Calculated properties

- tetragonal Au$_{4}$PdY$_{5}$ (P4/mmm, No. 123): DFT (r2SCAN) G-modulus 33.2 GPa, modulus of elasticity 89.2 GPa, transverse contraction ratio 0.34, D$_{calc}$ 9.78 g/cc, bulk modulus (K) 95.3 GPa, universal anisotropy index A^U 0.01
- orthorhombic AlHf (Cmcm, No. 63), in the unit cell of HfNi: DFT (r2SCAN) density of states N(E) averaged over approximately E$_{F}$ ± 0.2 eV 0.475 states/eV per atom, mean Fermi velocity ⟨v$_{F}$⟩ 5.610 10⁵ m/s